Computed values

| formula | space group | functional | result |
|---|---|---|---|
| CsNdO2 | P6_3/mmc | GGA-PBE | unit-cell volume (8 atoms) 165.1 Å³ |
| Li2PtAu5 | I4/mmm | r²SCAN | unit-cell volume 254.6 Å³; number of atoms in the cell 16 |
| Cs3KTe4 | Immm | r2SCAN+rVV10 | unit-cell volume 815.0 Å³; number of atoms in the cell 16 |
| Nb3RhH | P4_2/mmc | r2SCAN+rVV10 | unit-cell volume (10 atoms) 141.6 Å³ |
| rammelsbergite (nickel diarsenide) | Pnnm | r2SCAN+rVV10 | unit-cell volume 96.60 Å³; number of atoms in the cell 6 |
| Au5Si | P1 | r²SCAN | unit-cell volume 111.4 Å³; number of formula units Z 1; volume per atom 18.56 Å³ |
| Ti5SiSb2 | I4/mcm | r²SCAN | unit-cell volume (32 atoms) 552.3 Å³ |
| TiSnO4 | P63mc | LDA | unit-cell volume 306.7 Å³; number of atoms in the cell 12 |